Calculated properties

Sc3As2 (space group Pnma) by Meep, on r2SCAN → extinction ratio of the wire grid at 248 nm 32.0 dB, pass-axis transmittance of the wire grid at 248 nm 44 %
Sb$_4$Te$_2$Se (space group R$\bar{3}$m) by Meep, on r2SCAN+D4 → extinction ratio of the wire grid at 248 nm 15.6 dB, pass-axis transmittance of the wire grid at 248 nm 45 %